- Pb2ZrHfO6 (Pmm2): SevenNet-l3i5 (machine-learned potential) unit-cell volume 148.6 Å³, number of formula units Z 1
- triclinic FeInIrS$_{5}$ (iron indium iridium sulfide) (P$\bar{1}$): r2SCAN+rVV10 volume of the conventional unit cell (64 atoms) 1142 Å³
- PdCuSn2 (R3): PET-MAD-S 1.6 (machine-learned potential) conventional cell volume (hexagonal axes) 703.0 Å³, number of atoms in the cell 36
- cubic intermetallic TiW$_{31}$ (Fm$\bar{3}$m): DFT-r2SCAN unit cell volume (Z = 4) 2033 Å³